Computed values

crystal & symmetry & system & functional & result \\
\hline
trigonal AlBP$_{2}$ & #156 & uniaxially strained by -3% along [1-100] & PBE & energy relative to the unstrained cell 8.489 meV/atom; uniaxial stress, positive in tension -5.642 GPa \\
rhombohedral Al$_{4}$GaAs$_{5}$ & #160 & biaxial ε$_{∥}$ = +1.2%, (0001) plane & GFN1-xTB (tight binding) & energy relative to the unstrained cell 2.466 meV/atom; mean in-plane stress, positive in tension 1.456 GPa \\
CdTe & - & biaxial ε$_{∥}$ = -1%, (001) plane & Stillinger-Weber (force field) & energy relative to the unstrained cell 1.020 meV/atom; mean in-plane stress, positive in tension -0.479 GPa \\
cristobalite-type BPO$_{4}$ & #82 & ε$_{biax}$ = +3% in the (100) plane, all other strains zero & optB88-vdW & energy relative to the unstrained cell 12.06 meV/atom; mean in-plane stress, positive in tension 5.986 GPa \\